DFT results

r2SCAN with HSE06 band edges gives an O interstitial (O_{i}) in magnesium gallium oxide (MgGa4O7) (C2/c) a transition level above valence band (+2/+1) of 0.51 eV, a transition level below conduction band (+2/+1) of 4.00 eV, a transition level above valence band (+1/0) of 1.56 eV, a transition level below conduction band (+1/0) of 2.95 eV, a transition level above valence band (0/-1) of 2.52 eV and a transition level below conduction band (0/-1) of 1.98 eV.
G0W0@r2SCAN predicts that monoclinic trinickel tetraselenide has an inelastic mean free path of electrons at 5 eV by G0W0 of 2.2 nm, a lifetime of holes at 2 eV by G0W0 of 4.6 fs and an inelastic mean free path of holes at 2 eV by G0W0 of 0.5 nm.
r2SCAN predicts that Bi4V2O11 (P1) has an energy above hull of 1 meV/atom, a cohesive energy of 4.81 eV/atom, a density of 7.77 g/cm³ and a formation energy with spin-orbit coupling of -1.771 eV/atom.
r2SCAN+rVV10 gives P63/mmc Ta2AlC(0001) on I4/mmm Tb2O2Te(102) a shortest distance across of 2.13 Å and an interface dipole of 2.44 eV.
r2SCAN+rVV10 gives NiAl(110) on SnO2(100) (rutile structure) (remark: the interface didn't stay intact; this method failed its lab check) a work of separation of 2.11 J/m², a work of adhesion (at most twice the metal's surface energy) of 2.11 J/m² and a contact angle of 87 degrees.
r2SCAN with spin–orbit coupling gives CrB-type vanadium monoboride (Cmcm) (remark: The undoped crystal's own electrons and holes change the coefficient by 10 μV/K or more up to 10²¹ per cm³ at 300 K, up to 10²¹ at 600 K and up to 10²¹ at 900 K, and the second set's often at heavier doping and lower temperature too. Those values, of which some even have their sign reversed, hang on the overlap, and on giving electrons and holes the same relaxation time. r2SCAN can close a real gap. HSE06 gives these bands no gap) a undoped conductivity over relaxation time (300 K) of 340 ×10¹⁸ per Ω m s, a undoped conductivity over relaxation time (600 K) of 330 ×10¹⁸ per Ω m s and a undoped conductivity over relaxation time (900 K) of 330 ×10¹⁸ per Ω m s.
HSE06 gives B7As2Sb5 (R3m) a mean electron effective mass of 0.29 m_e.
r2SCAN+U gives ZnFeO(AsO4) (P212121) an energy above hull of 55 meV/atom and a density of 4.50 g/cm³.
r2SCAN gives intermetallic Mn3Co4Al (Im-3m) a largest atomic moment of 2.97 μB, a magnetisation of 1.54 T, a size of the spin polarisation at Fermi level of 88 % and a lead of parallel spins over the best other order of 64 meV per magnetic atom.
r2SCAN gives intermetallic LaMg2GaSn (I4mm) a computed band gap with spin-orbit coupling of 0.00 eV.
r2SCAN shifted to the HSE06 gap predicts that Rb3NpF8 (I4/mmm) has an onset of direct absorption at 1 per μm of 5.31 eV, a computed onset above band gap of 1.92 eV, an onset of direct absorption at 10 per μm of 5.71 eV, a direct absorption at 589 nm of 0.00 per μm and an efficiency of an ideal solar cell 0.5 μm thick by direct absorption of 0.1 %.
r2SCAN+U+rVV10 predicts that Cs5FeO4 (P21/c) has a bulk modulus of 27 GPa.
r2SCAN+rVV10 predicts that AgScO2(01-12) deposited on GdInO3(10-10) has a work of separation of 1.22 J/m², a shortest distance across of 2.10 Å and an interface dipole of 1.02 eV.
r2SCAN gives niobium iron germanide (NbFeGe) (P4/nmm) a largest atomic moment of 2.78 μB, a magnetisation of 0.00 T, a size of the spin polarisation at Fermi level of 0.00 % and a lead of parallel spins over the best other order of -16 meV per magnetic atom.
r2SCAN with HSE06 band edges gives F at the O position (FO) in cubic zinc dioxide (reservoirs: phases into which the host would decompose) (remark: further charges may be stable) a formation energy with Fermi level at valence band top (charge 0) of 0.66 eV and a formation energy with Fermi level at valence band top (charge -1) of 1.87 eV.
r2SCAN gives magnesium beryllium sulfide (MgBeS2) (Cm) a hole Frohlich coupling of 1.52, a hole polaron binding of 97 meV, a hole polaron mass of 1.4 m_e and a mean longitudinal polar phonon of 62 meV.
HSE06 predicts that molybdenum(IV) oxide (P63/mmc) has a computed least direct gap of 2.20 eV.
PBEsol+DMFT predicts that cobalt tantalum silicide (Co2TaSi2) (Fmmm) has a largest lasting moment of a d shell in the paramagnet of 0.097 μB, a largest instantaneous moment of a d shell of 1.335 μB and a mass enhancement of the quasiparticles of 1.216.
r2SCAN predicts that LiB2CN (Pnma) has a formation energy of -0.38 eV/atom.
HSE06 gives Cd3BeSSe3 (P3m1) a computed band gap of 1.84 eV.
LDA gives titanium(IV) sulfide (P63mc) ((0001) biaxial strain, ε∥ = +2.4%, ε⊥ = 0) a lowest optical phonon at the zone centre (negative if imaginary) of 24.77 cm⁻¹.
r2SCAN gives the (105) surface of Rh2Ir3 (I4/mmm) (remark: on (105), next to Ir) a barrier to splitting adsorbed H2O in r2SCAN of 0.72 eV, a barrier to splitting gaseous H2O in r2SCAN of 0.30 eV, an energy of H2O's fragments side by side in r2SCAN of -0.26 eV and a transition-state energy for splitting H2O in r2SCAN of 0.3 eV.
PBEsol gives tantalum ruthenium silicide (TaRu2Si) (P4/mmm) (using the WRu2Si cell parameters) a density of states within about 0.2 eV of the Fermi level of 0.717 states/eV per atom and a mean Fermi velocity of 4.917 10⁵ m/s.
r2SCAN+rVV10 gives calcium tin antimonide (CaSnSb) (P4/nmm) a computed band gap with spin-orbit coupling of 0.00 eV.